DFT results

Ni3CaB2 [P6_222, #180] by PBE -> magnetic moment per formula unit 0.00 μB
GaZr3O [Pnma, #62] by r2SCAN+rVV10 -> total spin moment 0.00 μB per formula unit
Pd4RuCo3Si4 [I-42m, #121] by HSE12s (remark: doubtful: the cell isn't fully relaxed; another spin order may be lower) -> net moment 4.93 μB/formula unit
PtMg15O16 [P4_2/mmc, #131] by r2SCAN0 -> magnetic moment 0.00 μB/formula unit
ScHfCoCu [F-43m] by PBEsol -> magnetic moment 0.05 μB/formula unit
W3Sn4FeCu24S32 [I-42m, #121] by r2SCAN -> magnetic moment per formula unit 2.03 μB
Ir2Ga2Ge [Pbcn] by r2SCAN+rVV10 -> magnetic moment per formula unit 0.00 μB
CuCo3 [Pmmn, #59] by r2SCAN (remark: another spin order may be lower) -> net moment 5.60 μB/formula unit